DFT results

At the r2SCAN meta-GGA level, HfW₂₃N₄₈ (C222, #21) shows a cell volume V (144 atoms) of 3028 Å³ and a volume per atom of 21.03 Å³. At the HSE06+D3 level, Zr4O4TeS3 (I4mm) shows a unit cell volume of 405.8 Å³ and a number of atoms in the cell of 24. At the SevenNet-0 (machine-learned potential) level, Ru₂CoNiAl₄ (R-3m, #166) shows a volume of the unit cell (hexagonal axes, 24 atoms) of 305.8 Å³. According to HSE06+D3(BJ), AsS₂ (C2/m, #12) has a volume of the conventional unit cell (Z = 4) of 253.3 Å³.